Q: What does PET-OMAD-S (machine-learned potential) give for ordered Hg₀.₅Cd₀.₅Te in P4̄m2, tetragonal?
A: The V/N is 34 Å³ per atom.